Calculations on trigonal PoBiBr (P3m1, trigonal) with rev-vdW-DF2 yield an optical constant k at λ = 193 nm of 0.887.